Simulation summary

Task: estimate the r2SCAN+rVV10 result for the point defect Cr_{V} in B2 RuV (on 1 of 16 sublattice sites) (remark: doubtful: the cells may be in different spin or electronic states, so their differences needn't come from the stated change).
Answer: substitution energy -0.4 eV